Calculated properties

ordered ZnSe0.2S0.8 [I-4m2, no. 119] by HSE06 => volume of the unit cell (20 atoms) 411.8 Å³, volume per atom 20.59 Å³
CaB6 [Pm-3m] by PBEsol => cell volume 70.43 Å³, number of formula units Z 1, volume per atom 10.06 Å³